Calculated properties

Calculations on Zn3Ni20B6 [No. 225] with DFT-PBE yield a unit cell volume (116 atoms) of 1153 Å³ and a volume per atom of 9.940 Å³.
With r2SCAN+D3(BJ)-ATM, we obtain for ordered Hf0.5Zr0.5O2 [No. 119] a unit cell volume (12 atoms) of 169.5 Å³.
Calculations on MnTe2 [No. 64] with r2SCAN+rVV10 yield a unit cell volume of 323.9 Å³ and a number of atoms in the cell of 12.
Calculations on TiWN2 [P-6m2] with DFT (r2SCAN) yield a unit cell volume of 39.60 Å³ and a number of atoms in the cell of 4.
With r2SCAN+rVV10, we obtain for CsBiSe2 [P21/c] a unit cell volume (Z = 4) of 583.0 Å³ and a volume per atom of 36.44 Å³.
With r2SCAN+rVV10, we obtain for H30Si14C6O25 [No. 150] a unit cell volume (Z = 1) of 935.2 Å³ and a volume per atom of 12.47 Å³.
Calculations on NiTiSi4 [No. 22] with HSEsol+SOC yield a unit cell volume of 308.1 Å³, a number of formula units Z of 4 and a volume per atom of 12.84 Å³.
Calculations on Cd2BaGe2 [No. 69] with BEEF-vdW yield a unit cell volume (20 atoms) of 533.4 Å³ and a volume per atom of 26.67 Å³.
With r2SCAN+D3(BJ), we obtain for cubic BAs [No. 216] a unit cell volume (Z = 4) of 108.3 Å³.
With SG4, we obtain for SnHgLi2S3Te [No. 8] a unit cell volume of 388.9 Å³, a number of atoms in the cell of 16 and a volume per atom of 24.30 Å³.
With r2SCAN+rVV10, we obtain for SnRu2Mn [No. 225] (remark: not the ground state) a unit cell volume (Z = 4) of 236.3 Å³ and a volume per atom of 14.77 Å³.
Calculations on Nb2O5 [Pmmn] with DFT-PBEsol yield a unit cell volume of 194.6 Å³ and a number of formula units Z of 2.
With r2SCAN+rVV10, we obtain for C24H20Br2O6 [No. 2] a unit cell volume (Z = 1) of 507.5 Å³.
With DFT (LDA), we obtain for AuIn2BiSe2 [I-4m2] a unit cell volume (12 atoms) of 363.3 Å³.
Calculations on Ir4Zr3HfSb4 [No. 111] with vdW-DF3-opt2 yield a unit cell volume of 259.2 Å³ and a number of formula units Z of 1.
Calculations on Pt2Si [No. 225] with DFT-PBEsol yield a unit cell volume of 183.1 Å³ and a number of atoms in the cell of 12.
Calculations on La5P4Sb [Immm] with DFT-PBEsol yield a unit cell volume of 560.1 Å³ and a number of atoms in the cell of 20.
With PET-OMAD-S (machine-learned potential), we obtain for CSi3 [No. 160] a unit cell volume (hexagonal axes, 12 atoms) of 174.4 Å³.
With PET-MAD-S 1.6 (machine-learned potential), we obtain for Hf3Ga2C4P [No. 160] a unit cell volume (hexagonal axes, 30 atoms) of 384.0 Å³ and a volume per atom of 12.80 Å³.
Calculations on CdZnSe2 [No. 31] with DFT-PBEsol yield a unit cell volume of 203.5 Å³, a number of formula units Z of 2 and a volume per atom of 25.44 Å³.
With DFT-PBEsol, we obtain for Ga2Mn [No. 123] a unit cell volume (3 atoms) of 43.35 Å³.
Calculations on ZrHf5C [No. 8] with PET-MAD-S 1.6 (machine-learned potential) yield a unit cell volume of 285.5 Å³ and a number of formula units Z of 2.
Calculations on LaCo4B [P6/mmm] with DFT (r2SCAN) yield a unit cell volume (Z = 2) of 156.0 Å³.
Calculations on Pt5NiGeSi5 [No. 6] with MACE-MPA-0 (machine-learned potential) yield a unit cell volume (Z = 1) of 171.9 Å³.
With r2SCAN+rVV10, we obtain for Ga3Ir2Fe6V [No. 44] a unit cell volume (Z = 2) of 302.9 Å³ and a volume per atom of 12.62 Å³.
Calculations on Fe3RuRh6 [P21/m] with DFT (r2SCAN) yield a unit cell volume (20 atoms) of 267.6 Å³.
Calculations on HgAgCuGeS4 [No. 82] with DFT-PBEsol yield a unit cell volume (16 atoms) of 333.9 Å³ and a volume per atom of 20.87 Å³.
Calculations on Ga6Ag5O12 [No. 164] with DFT (r2SCAN) yield a unit cell volume (Z = 2) of 565.3 Å³.
Calculations on AlGa2As3 [No. 186] with DFT-PBEsol yield a unit cell volume (12 atoms) of 272.7 Å³.
Calculations on phenacite-type Zn2GeO4 with LAK yield a unit cell volume (hexagonal axes, 126 atoms) of 1726 Å³.
With LAK, we obtain for MgHfCo2 [Fm-3m] a unit cell volume (16 atoms) of 232.8 Å³.
With r2SCAN+U, we obtain for WCu3O5 [No. 28] a unit cell volume of 491.8 Å³ and a number of formula units Z of 4.